Simulation summary

## AuP (Imma, #74)
DFT-r2SCAN results
computed smallest direct gap: 0.90 eV
bandgap calculated with spin–orbit coupling (SOC): 0.79 eV

## MnCr4V5 (P4/mmm, #123)
DFT-r2SCAN results
saturation magnetisation μ_0M_s: 0.26 T
spin polarisation at the Fermi level: -69 %

## Ti4Bi2O11 (C2/c, #15), Al substituting for Ti, site 8f at 0.15 0.26 0.02
r2SCAN with HSE06 band edges results
number of unpaired electrons per defect of charge +2: 1
number of unpaired electrons per defect of charge +1: 0.00
number of unpaired electrons per defect of charge -1: 0.00

## CuYSrSe2S (Cmcm, #63)
DFT-r2SCAN results
electron effective mass: 0.57 m0

## Y5Si3H (P63/mcm, #193)
DFT-r2SCAN results
Y-4d N(E_F) per eV per Y atom: 0.75
Si-3p N(E_F) per eV per Si atom: 0.068
H-1s N(E_F) per eV per H atom: 0.005

## HfMnCu2S4 (I-42m, #121)
r2SCAN and PBEsol+U results
maximum squared thickness-shear coupling factor: 0.6 %
largest effective e_31 of a substrate-clamped film: 0.15 C m⁻²
largest energy harvesting figure of merit e_31,f²/ε: 0.23 GPa

## SrAu6Si (R-3m), (10-10) surface, 3.9 Å film
DFT-r2SCAN results
N(E) within ~0.2 eV of E_F: 0.263 states/eV per atom

## GdOH (P4/nmm, #129)
DFT-PBEsol results
minimum optical phonon frequency ω_min at the Γ point (imaginary modes negative): 107.2 1/cm

## Bi2SrO4 (C2/m, #12)
r2SCAN+rVV10 results
formation energy from the elements: -1.90 eV/atom

## ordered Ba0.2Sr0.8Te (I4/mmm, #139)
r2SCAN+rVV10 and r2SCAN results
Fröhlich α (electrons): 1.63
electron polaron binding energy: 33 meV
electron polaron effective mass: 0.54 m0
dimensionless Fröhlich hole–phonon coupling constant: 1.78
stabilisation energy of the hole polaron: 36 meV
polaron mass for holes: 0.81 m0

## Fe3IrP2 (Pmc21)
DFT-r2SCAN results
remark: metallic, and in good metals electrons carry most of the heat
Pugh's ductility index (B/G): 2.32
longitudinal wave velocity: 5.87 km s⁻¹
shear sound velocity: 3.07 km s⁻¹
average speed of sound: 3.44 km s⁻¹
Debye characteristic temperature: 453 K
κ_ph,min: 1.3 W/m·K

## Zn4Hf (Imma, #74)
DFT-r2SCAN results
ρ_calc: 9.37 g/cc
decomposition energy (negative if stable): 34 meV per atom
crystal binding energy relative to isolated atoms: 2.63 eV/atom
electronic DOS g(E_F): 0.41 per eV per atom

## hcp Mg, -1.2% uniaxial strain along [11-20]
DFT-r2SCAN results
N(E) within ~0.2 eV of E_F: 0.362 states/eV per atom
mean Fermi velocity ⟨v_F⟩: 9.302 10⁵ m/s
polarization-averaged intraband plasma energy: 7.366 eV
orientation-averaged ρλ product: 10.57 10⁻¹⁶ Ω m²
strain energy: 0.527 meV per atom
σ_uniaxial (tensile > 0): -0.734 GPa

## Sc2AgSn4 (I4/mmm)
DFT-r2SCAN results
incompressibility: 69 GPa

## Cd5B3O9Cl (Cm, #8)
DFT-r2SCAN results
E_hull: 4 meV per atom
crystal binding energy relative to isolated atoms: 4.69 eV/atom
ρ_calc: 5.66 g/cc

## MgCl2·H2O (Pnma, #62)
r2SCAN+rVV10 results
mean atomic volume: 14.9 Å³ per atom

## IrCoBaP2 (I-4m2, #119)
DFT-r2SCAN results
unscreened plasma frequency: 4.10 eV
Fermi velocity v_F (rms): 4.75 ×10⁵ m/s
interconnect figure of merit ρλ: 14.7 ×10⁻¹⁶ Ω m²
ħω_p,min: 3.73 eV
Drude plasma energy (maximum over directions): 4.28 eV
ρ × λ (best axis): 13.6 ×10⁻¹⁶ Ω m²

## PbFePuO5 (C2/c)
r2SCAN+U shifted to the HSE06 gap results
computed absorption threshold measured from the band-gap energy: 0.11 eV
photon energy at which the direct absorption coefficient reaches 10 μm⁻¹: 3.43 eV
direct optical absorption coefficient α at λ = 589 nm: 0.00 per μm
photovoltaic efficiency limit of a 0.5 μm film from direct optical transitions: 6.6 %

## MnFe2Ga3 (Cmmm)
PET-OMat-S (machine-learned potential) results
mean atomic volume: 15.0 Å³ per atom

## AlAg2ZnBa4 (Pmm2, #25), Pmm2 order with 0% unlike pairs
DFT-PBEsol results
N(E) within ~0.4 eV of E_F: 0.853 states/eV per atom
E_rel (reference: Pmm2 ordering, 50% unlike pairs): 1.509 meV per atom

## AuCa2Si2 (C2/m, #12)
DFT-r2SCAN results
ρ_calc: 4.96 g/cc
decomposition energy (negative if stable): 18 meV per atom
crystal binding energy relative to isolated atoms: 4.07 eV/atom
electronic DOS g(E_F): 0.32 per eV per atom

## SnGaAg2Te4 (Fmm2, #42)
r2SCAN+rVV10 results
(ρλ)_max (worst transport axis): 325 ×10⁻¹⁶ Ω m²

## Bi2Mg2Ba (P-3m1, #164), electron carriers
r2SCAN+SOC results
remark: The undoped crystal's own electrons and holes change the coefficient by 10 μV/K or more up to 10¹⁸ per cm³ at 600 K and up to 10¹⁹ at 900 K, and the second set's often at heavier doping and lower temperature too. Those values hang on the gap, and on giving electrons and holes the same relaxation time. r2SCAN usually makes a gap too narrow. HSE06 gives these bands a gap of 0.50 eV
Seebeck coefficient (1e+18 cm⁻³ doping, 600 K): -496 μV K⁻¹
Seebeck coefficient (1e+19 cm⁻³ doping, 600 K): -421 μV K⁻¹
Seebeck coefficient (1e+20 cm⁻³ doping, 600 K): -231 μV K⁻¹
Seebeck coefficient (1e+21 cm⁻³ doping, 600 K): -78 μV K⁻¹

## Cu2Ca2SrGe2 (R-3m, #166)
DFT-r2SCAN results
450 nm reflectance: 55 %
550 nm reflectance: 54 %
633 nm reflectance: 47 %
650 nm reflectance: 45 %

## Rh2B (Pnma)
DFT-r2SCAN results
formation energy from the elements: -0.23 eV/atom

## Mg3Se2S (Cc, #9), at 300 K
r2SCAN+rVV10 results
lattice thermal conductivity κ_L in the a direction: 13 W/m·K
b-axis lattice thermal conductivity: 11 W/m·K
κ_lat (c axis): 13 W/m·K

## Zn2Pt9Rh (P4/mmm, #123)
DFT-r2SCAN results
(ρλ)_max (worst transport axis): 22.1 ×10⁻¹⁶ Ω m²

## Ga3Zn2Ba3 (Cmcm, #63)
DFT-r2SCAN results
bare intraband plasma frequency ħω_p: 2.75 eV
lowest unscreened intraband plasma energy over electric-field directions: 1.92 eV
lowest volume plasmon energy E_p: 9.89 eV
solar absorptance α_s (opaque): 48 %
light transmittance τ_v of a 10 nm layer: 28 %
hyperbolic bandwidth: 0.00 eV

## Zn3V (P4/mmm, #123)
DFT-r2SCAN results
n(V 3d) per atom summed over filled states: 4.4
E_F-referenced center of mass of the occupied V 3d partial DOS: -1.36 eV
n(Zn 3d) per atom summed over filled states: 10
E_F-referenced center of mass of the occupied Zn 3d partial DOS: -7.42 eV

## ScY3S4 (Cmmm, #65)
DFT-r2SCAN results
(ρλ)_max (worst transport axis): 10.9 ×10⁻¹⁶ Ω m²

## AlZn2CuTe4 (I-42m, #121)
r2SCANh results
high-frequency dielectric constant ε_∞: 7.61
wavenumber of the lowest optical phonon at the Γ point: 60 1/cm
frequency of the highest optical mode at the Γ point (LO–TO splitting included): 322 1/cm

## Sn2SrBaN4 (I-4, #82)
PBEsol+D3(BJ)-ATM results
incompressibility: 94 GPa